compound  symmetry  theory  result
hexagonal TaSnS2  P63/mmc  GGA-PBEsol  conventional cell volume 163.0 Å³; number of formula units Z 2; volume per atom 20.38 Å³
cubic CsRbPtCl6  F-43m  GGA-PBEsol  unit cell volume 1015 Å³; number of formula units Z 4
trigonal Hf2SSe2Te  P3m1  rev-vdW-DF2  cell volume V 154.2 Å³; number of atoms in the cell 6; volume per atom 25.69 Å³
rhombohedral Li4Zr3S8  R-3m  r²SCAN  unit-cell volume (hexagonal axes, 45 atoms) 920.2 Å³; volume per atom 20.45 Å³
tetragonal CdTeMoO6  P-421m  rev-vdW-DF2  volume of the conventional unit cell (Z = 2) 254.5 Å³
orthorhombic PtSiGe  Pmn21  HSE  unit-cell volume 99.82 Å³; number of atoms in the cell 6
orthorhombic BaGeO2  Pbcm  r²SCAN  cell volume (Z = 4) 300.0 Å³
monoclinic In2Ga2PSb3  Cm  r²SCAN  unit cell volume 471.5 Å³; number of atoms in the cell 16
monoclinic ZrGeSiO6  P2  rigid-ion Morse (force field)  volume of the conventional unit cell (Z = 1) 170.7 Å³
tetragonal Au2Cu  P4/nmm  EAM (force field)  unit cell volume 92.25 Å³; number of formula units Z 2
B2 CoAl  -  SevenNet-0 (machine-learned potential)  unit cell volume 23.27 Å³; number of atoms in the cell 2
cubic Ca2Bi2O7  Fd-3m  r²SCAN  unit cell volume (Z = 8) 1247 Å³
tetragonal LaMn2Si2  I4/mmm  SevenNet-0 (machine-learned potential)  unit cell volume 171.2 Å³; number of formula units Z 2
orthorhombic CaAu2GeS4  I222  r²SCAN  unit-cell volume (16 atoms) 385.0 Å³
rhombohedral PbZrO3  R-3  GGA-PBEsol  conventional cell volume (hexagonal axes) 483.3 Å³; number of formula units Z 6
A15 Zr3Au  -  DFT-LDA  conventional cell volume (Z = 2) 158.2 Å³
cubic CsIn  Fd-3m  PET-OMat-S (machine-learned potential)  unit cell volume (16 atoms) 675.8 Å³; volume per atom 42.24 Å³
Y2NiZn  P4/mmm  GGA-PBEsol  volume of the conventional unit cell 80.63 Å³; number of atoms in the cell 4
LiAgSn  P63/mmc  MACE-MPA-0 (machine-learned potential)  unit cell volume 120.2 Å³; number of formula units Z 2; volume per atom 20.04 Å³
α-AlH3  -  r2SCAN+D3  unit cell volume (hexagonal axes, 24 atoms) 194.6 Å³
NdTeCl  P4/nmm  r2SCAN+rVV10  unit cell volume (6 atoms) 162.4 Å³
trigonal Au3CuSn4  P-3m1  GGA-PBE  unit cell volume 181.2 Å³; number of formula units Z 1; volume per atom 22.64 Å³
hexagonal In2AlAs3  P63mc  GGA-PBEsol  unit cell volume 315.5 Å³; number of atoms in the cell 12
SnCuO2  P4mm  PBE+D3(BJ)  unit-cell volume 61.15 Å³; number of atoms in the cell 4
orthorhombic Cs2PdPt2S4  Fddd  r2SCAN+rVV10  volume of the unit cell 1878 Å³; number of atoms in the cell 72
Sr2Sn3Ge  Pmm2  r²SCAN  unit-cell volume 189.2 Å³; number of formula units Z 1; volume per atom 31.53 Å³
hexagonal BaAlGaO3F2  P-62c  GGA-PBEsol  volume of the conventional unit cell (Z = 2) 207.8 Å³
monoclinic Hf2PtSe4Te2  Cm  PET-MAD-S 1.6+D3(BJ) (machine-learned potential)  unit-cell volume (18 atoms) 458.7 Å³
W5O11(PO4)2  P21  r2SCAN+U  unit-cell volume 719.2 Å³; number of formula units Z 2; volume per atom 13.83 Å³
tetragonal BiSbV2O8  P422  PET-OMAD-S (machine-learned potential)  volume of the unit cell (Z = 1) 145.4 Å³; volume per atom 12.12 Å³
monoclinic Ba5C2F2  P21/m  r²SCAN  volume of the unit cell 1855 Å³; number of formula units Z 6; volume per atom 34.35 Å³
tetragonal CsScBrCl2  P4/mmm  GGA-PBEsol  cell volume V (5 atoms) 138.2 Å³